First-principles data

DFT (r2SCAN) predicts that Sc₂TcAg₂ (#123) has a ρ_calc of 7.40 g/cm³, an energy above the convex hull of competing phases of 49 meV per atom, a cohesive energy of 4.26 eV atom⁻¹ and a N(E_F) of 0.50 per eV per atom.

r²SCAN+D4 predicts that IrTe₂I (#14) has a ρ_calc of 8.35 g/cm³.

r²SCAN+rVV10 predicts that Rb₂Ni₃S₄ (#69) has a ρ_calc of 4.06 g/cm³, an energy above the convex hull of competing phases of -79 meV per atom and a cohesive energy of 4.07 eV atom⁻¹.

r²SCAN+D4 gives S4O7Cl6 (C2) a ρ_calc of 2.21 g/cm³ and an energy above the convex hull of competing phases of 102 meV per atom.

r²SCAN+rVV10 gives TlPb₇Cl₁₅ (#160) a ρ_calc of 5.28 g/cm³ and a cohesive energy of 3.28 eV atom⁻¹.

DFT-PBEsol predicts that CoAl4 (I4/m) has a ρ_calc of 3.994 g/cm³, an average distance from each atom to its closest neighbor of 2.641 Å, a cell parameter a of 6.066 Å, a lattice parameter c of 3.771 Å and an average Co-site bond length (12 nearest neighbors) of 2.684 Å.

r²SCAN+U predicts that Cs2NiRhO6 (C2/c) has a ρ_calc of 4.75 g/cm³ and an energy above the convex hull of competing phases of 62 meV per atom.

DFT (r2SCAN) predicts that Hg7F13 (I4/mmm) has a ρ_calc of 9.36 g/cm³, an energy above the convex hull of competing phases of 72 meV per atom, a cohesive energy of 2.25 eV atom⁻¹ and a N(E_F) of 0.06 per eV per atom.